Formula & Symmetry & Functional & Remark & Result \\
\hline
antifluorite Rb$_{2}$O & - & r2SCAN+rVV10 & - & volume of the conventional unit cell (12 atoms) 299.6 Å³ \\
trigonal HfSn$_{3}$O$_{8}$ & P3m1 & MACE-MPA-0 (machine-learned potential) & - & volume of the conventional unit cell 360.2 Å³; number of formula units Z 1; volume per atom 30.01 Å³ \\
cubic SnI$_{4}$ & P$\bar{4}$3m & rev-vdW-DF2 & - & volume of the conventional unit cell 224.2 Å³; number of atoms in the cell 5 \\
WTcCl6 & C2/m & r2SCAN+U+rVV10 & - & volume of the conventional unit cell 751.4 Å³; number of atoms in the cell 32; volume per atom 23.48 Å³ \\
monoclinic Mn$_{3}$Al$_{2}$Si$_{4}$ & C2 & r2SCAN & - & volume of the conventional unit cell (18 atoms) 214.7 Å³ \\
tetragonal Ta$_{5}$PdSi$_{2}$ & I4/mcm & r2SCAN & - & volume of the conventional unit cell (32 atoms) 519.0 Å³; volume per atom 16.22 Å³ \\
B2 ScCd & - & PBEsol & - & volume of the conventional unit cell (Z = 1) 42.36 Å³; volume per atom 21.18 Å³ \\
hexagonal ZrTaGa$_{4}$ & P6/mmm & r2SCAN & - & volume of the conventional unit cell (6 atoms) 100.0 Å³; volume per atom 16.67 Å³ \\
LN-type ZnSnO$_{3}$ & - & PBE & - & volume of the conventional unit cell (hexagonal axes, Z = 6) 357.2 Å³ \\
cubic ScAlW$_{3}$O$_{12}$ & P2$_{1}$3 & r2SCAN & - & volume of the conventional unit cell 1208 Å³; number of formula units Z 4 \\
monoclinic Hf$_{2}$TiRh$_{4}$As$_{4}$ & Pm & r2SCAN & - & volume of the conventional unit cell (11 atoms) 184.8 Å³ \\
tetragonal In$_{2}$SbAs & P$\bar{4}$m2 & PBE & - & volume of the conventional unit cell (4 atoms) 133.9 Å³ \\
trigonal LuNi$_{4}$ & P3$_{1}$12 & r2SCAN & - & volume of the conventional unit cell (45 atoms) 587.2 Å³ \\
monoclinic GaClBrI & P2$_{1}$/m & rVV10 & - & volume of the conventional unit cell (Z = 2) 272.9 Å³; volume per atom 34.11 Å³ \\
tetragonal Cu$_{2}$CdSiO$_{4}$ & I$\bar{4}$2m & r2SCAN & - & volume of the conventional unit cell 191.4 Å³; number of formula units Z 2 \\
RuPtGeSi & Pmn21 & PBEsol & - & volume of the conventional unit cell 117.2 Å³; number of atoms in the cell 8 \\
orthorhombic AlTiS$_{3}$ & Fddd & r2SCAN+rVV10 & - & volume of the conventional unit cell 1449 Å³; number of atoms in the cell 80 \\
ilmenite MgSnO$_{3}$ & - & PET-OMAD-S (machine-learned potential) & - & volume of the conventional unit cell (hexagonal axes) 340.3 Å³; number of atoms in the cell 30 \\
orthorhombic V$_{2}$Rh$_{5}$Ge & Cmmm & r2SCAN & - & volume of the conventional unit cell 218.4 Å³; number of formula units Z 2; volume per atom 13.65 Å³ \\
orthorhombic Gd$_{3}$AsO$_{7}$ & C222$_{1}$ & PBEsol & - & volume of the conventional unit cell (Z = 4) 561.8 Å³; volume per atom 12.77 Å³ \\
rhombohedral K$_{3}$La$_{3}$TiS$_{8}$ & R$\bar{3}$m & r2SCAN+rVV10 & - & volume of the conventional unit cell (hexagonal axes, Z = 3) 1291 Å³; volume per atom 28.68 Å³ \\
orthorhombic Na$_{3}$GaGeO$_{5}$ & Pna2$_{1}$ & r2SCANh & - & volume of the conventional unit cell (Z = 4) 520.4 Å³ \\
orthorhombic LaPt & Cmcm & RPBE & - & volume of the conventional unit cell (8 atoms) 210.2 Å³ \\
orthorhombic Ca$_{12}$Cr$_{11}$TaO$_{48}$ & C222 & r2SCAN+U & - & volume of the conventional unit cell (Z = 2) 1990 Å³ \\
tetragonal SrCa$_{3}$Pd$_{4}$ & P4/mmm & MACE-MPA-0 (machine-learned potential) & - & volume of the conventional unit cell (8 atoms) 183.4 Å³ \\
Au2GeS3 & Imm2 & MS-PBEl & doubtful: it relaxed to a cell whose proportions differ from the given one's by over 8% & volume of the conventional unit cell 287.6 Å³; number of atoms in the cell 12 \\
triclinic GaHCl$_{2}$ & P$\bar{1}$ & r2SCAN+rVV10 & - & volume of the conventional unit cell 172.6 Å³; number of atoms in the cell 8 \\
trigonal SiGeC$_{2}$ & P31m & PBEsol & - & volume of the conventional unit cell 138.2 Å³; number of atoms in the cell 12 \\
tetragonal CoNiBe$_{4}$ & P4/mmm & r2SCAN & - & volume of the conventional unit cell 50.28 Å³; number of atoms in the cell 6 \\
orthorhombic TiVWN$_{3}$ & Amm2 & PET-MAD-S 1.6 (machine-learned potential) & - & volume of the conventional unit cell 113.3 Å³; number of formula units Z 2 \\
orthorhombic SrTiSi$_{2}$O$_{7}$ & Cmcm & SevenNet-l3i5 (machine-learned potential) & - & volume of the conventional unit cell (Z = 4) 568.4 Å³ \\
monoclinic HfSnGe$_{2}$Si$_{4}$O$_{16}$ & C2 & SevenNet-0 (machine-learned potential) & - & volume of the conventional unit cell 822.6 Å³; number of formula units Z 2 \\